With r²SCAN, we obtain for H3 Pr1 [#198] a unit-cell volume (Z = 4) of 168.5 Å³ and a volume per atom of 10.53 Å³.
Calculations on Hf2CrIr2CuGa2 [P-4m2] with GGA-PBEsol yield a volume of the conventional unit cell (8 atoms) of 120.1 Å³.
Calculations on Ge2 Hf1 Ta2 Zr1 [#107] with GGA-PBEsol yield a conventional cell volume of 216.4 Å³, a number of atoms in the cell of 12 and a volume per atom of 18.04 Å³.
Calculations on Ag2 As1 Ba1 Sn1 [#107] with r2SCAN+rVV10 yield a volume of the conventional unit cell (Z = 2) of 248.2 Å³ and a volume per atom of 24.82 Å³.
With r2SCAN+SOC, we obtain for ScCu5 [F-43m] a cell volume V (Z = 4) of 316.5 Å³ and a volume per atom of 13.19 Å³.
With r²SCAN, we obtain for Cu1 Sr2 [#139] a volume of the unit cell (6 atoms) of 210.6 Å³ and a volume per atom of 35.10 Å³.
With r2SCAN+rVV10, we obtain for Ba1 Cd1 F1 P1 [#129] a volume of the conventional unit cell (8 atoms) of 176.6 Å³ and a volume per atom of 22.08 Å³.
With r2SCAN+rVV10, we obtain for Y5Se6 [C2/m] a cell volume V (Z = 2) of 557.9 Å³.
Calculations on As4 Si1 Sn1 Zn2 [#121] with r2SCAN+rVV10 yield a unit-cell volume of 367.4 Å³ and a number of formula units Z of 2.
Calculations on Ge6 Pb2 Si1 Sn7 [#6] with r²SCAN yield a unit cell volume of 480.8 Å³ and a number of formula units Z of 1.
Calculations on PdPtSi [P-62m] with GGA-PBEsol yield a volume of the unit cell of 127.7 Å³, a number of formula units Z of 3 and a volume per atom of 14.19 Å³.
With r²SCAN, we obtain for Na2 P1 Pt1 [#194] a unit cell volume (8 atoms) of 149.9 Å³.
Calculations on Pd1 S1 Se1 [#14] with r2SCAN+rVV10 yield a cell volume V (Z = 4) of 246.5 Å³ and a volume per atom of 20.54 Å³.
Calculations on S2 Sn1 [#227] with r²SCAN yield a unit cell volume of 1131 Å³, a number of atoms in the cell of 48 and a volume per atom of 23.56 Å³.
With r²SCAN, we obtain for MoTi3CN [Amm2] a unit cell volume (Z = 2) of 150.4 Å³.
With EAM (force field), we obtain for Co1 Ni2 Pt1 [#47] a unit cell volume (Z = 1) of 46.49 Å³.
With r2SCAN+U+rVV10, we obtain for H1 Li1 O4 V2 [#11] a unit cell volume of 143.0 Å³ and a number of formula units Z of 2.
Calculations on As3 Sc1 Sr1 Zr1 [#11] with SCAN yield a cell volume of 280.3 Å³ and a number of formula units Z of 2.
With HSE, we obtain for O11 Ta2 Te2 [#15] a unit cell volume (60 atoms) of 706.8 Å³.
With GGA-PBEsol, we obtain for Ni1 Rh1 Zn2 [#225] a unit cell volume of 197.8 Å³ and a number of atoms in the cell of 16.
With GGA-PBEsol, we obtain for LaY2LuO6 [P3m1] a cell volume V (Z = 1) of 137.4 Å³.
Calculations on CsRbCdSnTe4 [I222] with HSE yield a volume of the conventional unit cell (16 atoms) of 631.3 Å³.
With r²SCAN, we obtain for CaTiO3 [Amm2] a cell volume of 116.0 Å³ and a number of formula units Z of 2.
Calculations on Ag1 Ga2 La2 [#127] with r²SCAN yield a unit cell volume of 251.3 Å³, a number of atoms in the cell of 10 and a volume per atom of 25.13 Å³.
Calculations on Br1 Cl1 Ge1 [#2] with r2SCAN+rVV10 yield a volume of the conventional unit cell of 170.1 Å³, a number of atoms in the cell of 6 and a volume per atom of 28.35 Å³.
Calculations on I2 O6 Sr1 [#4] with r2SCAN+rVV10 yield a cell volume V (Z = 2) of 273.4 Å³.
Calculations on Ga1 In1 S3 [#12] with r2SCAN+rVV10 yield a unit cell volume of 462.8 Å³ and a number of formula units Z of 4.
With PET-OMat-S (machine-learned potential), we obtain for Ti2VSi2 [P4/mbm] a unit cell volume of 146.3 Å³ and a number of atoms in the cell of 10.
With HSE, we obtain for Be4Te3Se [Amm2] a volume of the conventional unit cell of 352.0 Å³ and a number of atoms in the cell of 16.
With GGA-PBE, we obtain for Ga1 In1 N3 Sc1 [#44] a volume of the conventional unit cell of 138.0 Å³, a number of atoms in the cell of 12 and a volume per atom of 11.50 Å³.
Calculations on Mg2 N3 Ta1 [#36] with r²SCAN yield a cell volume V of 316.0 Å³ and a number of formula units Z of 4.
With r2SCAN+rVV10, we obtain for Ag3 Si1 Te4 [#121] a unit cell volume (16 atoms) of 479.8 Å³ and a volume per atom of 29.99 Å³.